Simulation summary

At the PBE bands matched to HSE06, with golden-rule ionisation and PBE phonon scattering in an energy-diffusion equation level, a 1 µm layer of doped (1 × 10¹⁵/cm³) GaAs shows a field at which holes ionise 10⁴ times per cm of 0.296 MV/cm.